Computed values

| compound | symmetry | case | method | conduction band edge near k = (0.9, 0, −0.2) relative to the VBM [eV] | band gap to the lowest conduction band at (1, 0, 0) on the Brillouin zone boundary [eV] | band gap to the lowest conduction band at (0.5, 0.5, 0) on the Brillouin zone boundary [eV] | conduction band edge near k = (0, 0.55, 0) relative to the VBM [eV] | conduction band edge near k = (0.1, 0.45, 0.04) relative to the VBM [eV] |
|---|---|---|---|---|---|---|---|---|
| VNbO₅ | C2/c | configurationally random alloy | HSE06 | 3.23 | 3.25 | 3.44 | 3.47 | 3.49 |